With strained cells' levels (r²SCAN, without spin-orbit coupling), we obtain for triclinic MgNb4O10 (#1) a hole deformation potential of 0.8 eV. Calculations on ZrRuOsSi (P4/nmm) (temperature: 300, bands: hse06, carriers: holes, doping: 19) with strained cells' levels (r²SCAN, without spin-orbit coupling) yield a hole deformation potential of 5.5 eV. With strained cells' levels (r²SCAN, without spin-orbit coupling), we obtain for tetragonal ordered ZnSe0.8S0.2 (#82) (temperature: 900, bands: hse06, carriers: holes, doping: 19) a hole deformation potential of 1.9 eV. Calculations on MgAl2SiN4 (I-42m) with strained cells' levels (r²SCAN, without spin-orbit coupling) yield a hole deformation potential of 3.6 eV.